Compound & Symmetry & Functional & Remark & Result \\
\hline
HfSiC2 & P63mc & GGA-PBE & - & unit-cell volume (8 atoms) 107.2 Å³ \\
3R-CaSi2 & R-3m & GGA-PBE & - & unit cell volume (hexagonal axes) 203.4 Å³; number of atoms in the cell 9; volume per atom 22.60 Å³ \\
CuGaTe2 (copper gallium ditelluride) & R-3m & PET-OMAD-S (machine-learned potential) & - & cell volume V (hexagonal axes) 261.6 Å³; number of atoms in the cell 12 \\
Mg5ZnO6 & Amm2 & GGA-PBEsol & - & cell volume (Z = 2) 266.7 Å³ \\
CdHg3Te4 & P-4m2 & GGA-PBEsol & - & unit-cell volume 276.2 Å³; number of formula units Z 1 \\
CaGa4O7 & C2/c & r²SCAN & - & unit cell volume (48 atoms) 649.4 Å³ \\
ScTiN2 & P4/nmm & r²SCAN & - & conventional cell volume 165.6 Å³; number of formula units Z 4 \\
Hf2TiPt2NiAl3 & Amm2 & OFR2 & - & conventional cell volume (18 atoms) 288.0 Å³ \\
KVOSe & Pmm2 & SevenNet-0 (machine-learned potential) & doubtful: it relaxed to a cell whose proportions differ from the given one's by over 8% & unit cell volume (4 atoms) 94.05 Å³ \\
RuAgO4 & I-4 & r²SCAN & doubtful: it relaxed to a cell whose proportions differ from the given one's by over 8% & unit-cell volume 195.8 Å³; number of formula units Z 2 \\
Sr2Mg3O5 & C2/m & r²SCAN & - & unit cell volume (40 atoms) 513.2 Å³ \\
ScSb3Te6 & P21/m & r²SCAN+rVV10 & - & conventional cell volume 649.2 Å³; number of atoms in the cell 20 \\